{"compound": "rhombohedral MgNiCo₃O₈", "space_group": "R3̄m", "system": "at T = 600 K", "method": "r2SCAN+U", "lattice thermal conductivity along the a axis [W m-1 K-1]": 11, "κ_lat (b axis) [W m-1 K-1]": 11, "lattice thermal conductivity along the c axis [W m-1 K-1]": 4.5}
{"compound": "CdGaSbS", "space_group": "R3m", "method": "r²SCAN", "mean atomic volume [A^3/atom]": 27.2}
{"compound": "orthorhombic K₂LiAlP₂", "space_group": "Ibam", "system": "substitutional Ba on the K site (BaK), optimal growth conditions for forming the defect", "method": "r2SCAN with HSE06 band edges", "remark": "further charges may be stable", "ΔH_f (E_F = E_VBM + E_g/2) [eV]": 0.31}
{"compound": "tetragonal silicon ditelluride", "space_group": "I4̄2d", "method": "GW (G0W0 from r2SCAN)", "calculated lowest direct bandgap [eV]": 2.45, "QP weight at the VBM": 0.77, "QP renormalization factor Z_CBM": 0.78, "calculated band gap in the presence of spin-orbit coupling [eV]": 1.75, "calculated smallest direct gap including spin–orbit coupling (SOC) [eV]": 2.28}
{"compound": "trigonal Y₂AlF₉", "space_group": "P3̄m1", "method": "r²SCAN", "shear modulus [GPa]": 37.5, "Young's modulus of elasticity [GPa]": 98.9, "Poisson ratio (ν)": 0.32, "ρ_calc [g/cm3]": 3.03, "incompressibility K [GPa]": 90.6, "Ranganathan–Ostoja-Starzewski anisotropy index": 5.8}
{"compound": "Ti3GeN", "space_group": "Cmcm", "method": "r²SCAN", "modulus of the nitrogen nuclear quadrupole coupling e²Qq/h [MHz]": 0.406, "highest nuclear quadrupole resonance frequency of nitrogen [MHz]": 0.384}
{"compound": "orthorhombic Sr₂Sn", "space_group": "Pnma", "method": "HSE06+SOC", "S (undoped, 300 K) [uV/K]": -235, "S (undoped, 600 K) [uV/K]": -195, "S (undoped, 900 K) [uV/K]": -204}
{"compound": "monoclinic CdMn₄Se₄Te", "space_group": "Cm", "method": "r²SCAN", "remark": "not the ground state", "maximum atom-resolved spin moment [Bohr magnetons]": 4.453}
{"compound": "rhombohedral Mn₄PbAs₂", "space_group": "R3̄m", "method": "r²SCAN", "heat of formation [eV/atom]": -0.22}
{"compound": "CrFe2Ir9", "space_group": "P4/mmm", "method": "r²SCAN", "N(E_F) [per eV per atom]": 0.85}
{"compound": "triclinic FrSbBrF₃", "space_group": "P1̄", "method": "r2SCAN shifted to the HSE06 gap", "static refractive index n(0)": 1.75, "electronic part of the relative permittivity (ε_el)": 3.05, "n at 589 nm": 1.79, "optical anisotropy Δn in the long-wavelength limit": 0.150, "birefringence (λ = 589 nm)": 0.175, "V-number": 26}
{"compound": "monoclinic La₄Sb₃N₂", "space_group": "C2/m", "method": "r2SCAN+rVV10", "interband ε_2 at 0.5 eV": 12, "interband ε_2 at 0.75 eV": 8.4, "interband ε_2 at 1 eV": 6.5, "interband ε_2 at 1.25 eV": 5.4, "interband ε_2 at 1.5 eV": 5.3, "interband ε_2 at 2 eV": 5.8}
{"compound": "orthorhombic Sr₂Cu₂Al", "space_group": "Immm", "method": "HSE06", "DOS within ~0.2 eV of E_F [states/eV per atom]": 0.459, "arithmetic mean of the Voigt and Reuss shear moduli [GPa]": 17.94, "modulus of elasticity (Hill average) [GPa]": 45.24, "Hill-averaged Poisson ratio": 0.261, "longitudinal sound speed in the polycrystalline material [km/s]": 3.617, "polycrystalline transverse sound velocity [km/s]": 2.056}
{"compound": "Ba5SrTi4O14", "space_group": "Amm2", "method": "LAK", "remark": "doubtful", "harmonic mean of the directional hole effective masses [m_0]": 1.468}
{"compound": "hexagonal Ag₃Zn", "space_group": "P6₃/mmc", "method": "r²SCAN", "remark": "metallic, and in good metals electrons carry most of the heat", "electron thermal conductivity k_e at 300 K (WF law) [W m-1 K-1]": 140, "B/G ratio": 4.47, "longitudinal acoustic velocity [km/s]": 3.72, "v_t [km/s]": 1.54, "average speed of sound [km/s]": 1.75, "θ_Debye [K]": 204, "κ_ph,min [W m-1 K-1]": 0.59}
{"compound": "tetragonal CaPd₉Bi₂", "space_group": "P4/mmm", "method": "r²SCAN", "4d orbital population per Pd atom (occupied states)": 9.4, "barycentre of the filled part of the Pd 4d band referenced to the Fermi energy [eV]": -2.63, "6s orbital population per Bi atom (occupied states)": 1.7, "barycentre of the filled part of the Bi 6s band referenced to the Fermi energy [eV]": -11.31, "6p orbital population per Bi atom (occupied states)": 2.9, "barycentre of the filled part of the Bi 6p band referenced to the Fermi energy [eV]": -4.70}
{"compound": "orthorhombic CaPtP", "space_group": "Pmc2₁", "method": "HSE06+SOC", "thermopower S (undoped, a direction, 300 K) [uV/K]": -86, "thermopower S (undoped, a direction, 600 K) [uV/K]": -89, "thermopower S (undoped, a direction, 900 K) [uV/K]": -91, "intrinsic b-axis thermopower at 300 K [uV/K]": -16, "intrinsic b-axis thermopower at 600 K [uV/K]": -15, "intrinsic b-axis thermopower at 900 K [uV/K]": -30}
{"compound": "amorphous 64.2SnO₂-25.8In₂O₃-10.1WO₃ (mol%)", "method": "r2SCAN+rVV10", "remark": "a learned potential made the glass", "300 K min. thermal conductivity (Cahill-Pohl) [W m-1 K-1]": 0.88, "Cahill-Pohl minimum thermal conductivity at high temperature [W m-1 K-1]": 0.97, "longitudinal sound speed c_L [km/s]": 4.78, "shear wave velocity [km/s]": 2.45}
{"compound": "tetragonal TiPdCd", "space_group": "P4/nmm", "method": "r²SCAN", "modulus of the palladium nuclear quadrupole coupling e²Qq/h [MHz]": 100, "highest nuclear quadrupole resonance frequency of palladium [MHz]": 30.0}
{"compound": "monoclinic CdHgZn₂Te₂Se₂", "space_group": "Cm", "method": "PBEsol", "polycrystalline transverse sound velocity [km/s]": 1.709, "θ_D from the mean sound velocity [K]": 187.8}
{"compound": "trigonal SrVTeO₆", "space_group": "P312", "method": "r²SCAN", "average Bader volume of Sr [Å³]": 17.8, "average Bader volume of V [Å³]": 6.9, "average Bader volume of Te [Å³]": 8.7, "average Bader volume of O [Å³]": 15.0}
{"compound": "zincblende gallium bismide", "method": "r2SCAN+rVV10", "calculated bandgap [eV]": 0.00}
{"compound": "tetragonal ordered In₀.₂Ga₀.₈N", "space_group": "I4̄m2", "method": "PBEsol", "heat of formation [eV/atom]": -0.43}
{"compound": "YAuO2", "space_group": "R-3m", "method": "OFR2", "calculated bandgap [eV]": 2.73}
{"compound": "orthorhombic zinc monoarsenide", "system": "substitutional Sn on the As site (SnAs), optimal growth conditions for forming the defect", "method": "r2SCAN with HSE06 band edges", "formation energy E_f of the defect with charge 0 for a Fermi level at the top of the valence band [eV]": 1.54, "formation energy E_f of the defect with charge -1 for a Fermi level at the top of the valence band [eV]": 1.55}
{"compound": "orthorhombic caesium thiocyanate", "space_group": "Pnma", "method": "r2SCAN+SOC", "spin splitting ΔE_VB [meV]": 0.00, "spin-splitting coefficient α_VB [eV Å]": 0.00, "conduction-electron spin splitting [meV]": 0.00, "coefficient α of the linear-in-k spin splitting in the conduction band [eV Å]": 0.00}
{"compound": "YPd9Ag2", "space_group": "P4/mmm", "method": "r²SCAN", "N(E_F) [per eV per atom]": 0.87}
{"compound": "Zr2SnN", "space_group": "P63/mmc", "method": "r²SCAN", "ω_p [eV]": 5.33, "rms Fermi velocity ⟨v_F²⟩^(1/2) [×10⁵ m/s]": 6.63, "resistivity–mean free path product (ρλ) [×10⁻¹⁶ Ω m²]": 12.4, "minimum plasma frequency [eV]": 3.14, "maximum plasma frequency [eV]": 6.14, "product of resistivity and electron mean free path along the most favourable axis [×10⁻¹⁶ Ω m²]": 9.44}
{"compound": "filled skutterudite NdOs₄P₁₂(100) surface", "system": "terminated by 4 P, with 4 Os beneath", "method": "r²SCAN", "workfunction [eV]": 4.91}
{"compound": "Ca3ZnIn2", "space_group": "Cmmm", "method": "r²SCAN", "Fermi-level DOS projected onto Ca 3d orbitals (per eV per Ca atom)": 0.42, "Fermi-level DOS projected onto Zn 3d orbitals (per eV per Zn atom)": 0.005, "Fermi-level DOS projected onto In 5s orbitals (per eV per In atom)": 0.040, "Fermi-level DOS projected onto In 5p orbitals (per eV per In atom)": 0.56}
{"compound": "hexagonal YbGaAl", "space_group": "P6₃/mmc", "method": "r²SCAN", "shear modulus [GPa]": 52.9, "Young's modulus of elasticity [GPa]": 123, "Poisson ratio (ν)": 0.17, "ρ_calc [g/cm3]": 7.33, "incompressibility K [GPa]": 55.7, "Ranganathan–Ostoja-Starzewski anisotropy index": 1.2}
{"compound": "monoclinic TiMo₂Te₆", "space_group": "C2/m", "method": "r2SCAN+rVV10", "heat of formation [eV/atom]": -0.41}